Li on the Hf site in a-Hf33.33O66.67 was studied in hybrid DFT (HSE06) (remark: this method missed its lab check; a learned potential made the glass; only 3 of 6 sites gave a value), where its σ of the vertical level E − E_V over sites, q = -3 → -2 equals 0.18 eV. Ti on the Si site in a-Na22.22Si22.22O55.56 was studied in hybrid DFT (HSE06) (remark: this method missed its lab check; a learned potential made the glass; HSE06 spreads holes too much in silica), where its σ of the vertical level E − E_V over sites, q = -1 → 0 equals 0.18 eV and its σ of the vertical level E − E_V over sites, q = -2 → -1 equals 0.38 eV. Within hybrid DFT (HSE06), Yb on Ta's site in amorphous Ta2O5 (remark: this method missed its lab check; a learned potential made the glass; only 2 of 6 sites gave a value) is found to have a σ of the vertical level E − E_V over sites, q = -2 → -3 of 0.12 eV. Within hybrid DFT (HSE06), interstitial Cl in amorphous TeO2 (remark: this method missed its lab check; a learned potential made the glass) is found to have a σ of the vertical level E − E_V over sites, q = 0 → +1 of 0.03 eV and a σ of the vertical level E − E_V over sites, q = 0 → -1 of 0.15 eV. Within hybrid DFT (HSE06), a Cl interstitial in a-In40O60 (remark: this method missed its lab check; a learned potential made the glass; often inside a band) is found to have a σ of the vertical level E − E_V over sites, q = 0 → -1 of 0.24 eV. Within hybrid DFT (HSE06), Mg on the Sc site in a-Sc40O60 (remark: this method missed its lab check; a learned potential made the glass; only 3 of 6 sites gave a value) is found to have a σ of the vertical level E − E_V over sites, q = 0 → -1 of 0.36 eV. Within hybrid DFT (HSE06), Sc on the Al site in a-Al40O60 (remark: this method missed its lab check; a learned potential made the glass; only 2 of 6 sites gave a value) is found to have a σ of the vertical level E − E_V over sites, q = +1 → 0 of 0.63 eV. A Mg interstitial in a-Y40O60 was studied in hybrid DFT (HSE06) (remark: this method missed its lab check; a learned potential made the glass; only 2 of 6 sites gave a value), where its σ of the vertical level E − E_V over sites, q = +1 → +2 equals 0.45 eV. Br on the O site in a-Si36.36O45.45N18.18 was studied in hybrid DFT (HSE06) (remark: this method missed its lab check in oxides; a learned potential made the glass; HSE06 spreads holes too much in silica; only 2 of 6 sites gave a value), where its σ of the vertical level E − E_V over sites, q = -1 → 0 equals 0.53 eV. P on the O site in a-Hf12.5Al25O62.5 was studied in hybrid DFT (HSE06) (remark: this method missed its lab check; a learned potential made the glass; only 3 of 6 sites gave a value), where its σ of the vertical level E − E_V over sites, q = +1 → 0 equals 0.47 eV. P on the O site in a-Si33.33O66.67 was studied in hybrid DFT (HSE06) (remark: this method missed its lab check; a learned potential made the glass; HSE06 spreads holes too much in silica), where its σ of the vertical level E − E_V over sites, q = +1 → 0 equals 0.51 eV, its σ of the vertical level E − E_V over sites, q = 0 → +1 equals 0.28 eV, its σ of the vertical level E − E_V over sites, q = 0 → -1 equals 0.13 eV and its σ of the vertical level E − E_V over sites, q = -1 → 0 equals 0.17 eV. Within hybrid DFT (HSE06), S on the O site in a-Nb28.57O71.43 (remark: this method missed its lab check; a learned potential made the glass) is found to have a σ of the vertical level E − E_V over sites, q = +1 → +2 of 1.10 eV, a σ of the vertical level E − E_V over sites, q = +1 → 0 of 0.29 eV, a σ of the vertical level E − E_V over sites, q = 0 → +1 of 0.21 eV and a σ of the vertical level E − E_V over sites, q = -1 → 0 of 0.21 eV.